Simulation summary

compound & space group & method & result \\
\hline
tetragonal germania & - & RPBE & volume of the unit cell 59.96 Å³; number of formula units Z 2 \\
Sr3TaN3 & No. 63 & GGA-PBEsol & unit cell volume 550.9 Å³; number of atoms in the cell 28; volume per atom 19.67 Å³ \\
Na8SnSb4 & No. 227 & r2SCAN+rVV10 & volume of the conventional unit cell 3188 Å³; number of atoms in the cell 104 \\
Sb4S4I3Cl & No. 8 & PET-OMat-S+D3(BJ) (machine-learned potential) & volume of the conventional unit cell 703.5 Å³; number of formula units Z 2 \\